Computed values

Within DFT (r2SCAN), HfZr2N4 (Cmcm) (remark: has imaginary modes) is found to have a phonon ω_min (imaginary modes negative) of -39 cm⁻¹, a highest phonon frequency ω_max of 724 cm⁻¹ and a highest zone-center longitudinal optical phonon frequency of 722 cm⁻¹.
Magnesium substituting for indium in wolframite InTaO4 (P2/c, No. 13) was studied in DD-RSH-CAM (remark: further charges may be stable), where its charge-state transition level (-/0) referenced to the VBM equals 1.90 eV and its charge-state transition level (-/0) under the CBM equals 4.60 eV.
Within r²SCAN+rVV10, the (01-12) surface of Ga7Te10 (R32) (ending in Ga over Ga and Te, from the bulk band edges) is found to have a surface ionization potential (IP) of 5.12 eV.
triclinic C18H28CoF6O6 (P-1, No. 2) was studied in r²SCAN+rVV10, where its Co-site Vzz equals 13.4 ×10²¹ V/m², its ηQ(Co) equals 0.36, its Co quadrupolar coupling constant CQ (absolute value) equals 136 MHz and its highest pure quadrupole resonance frequency of cobalt equals 28.8 MHz.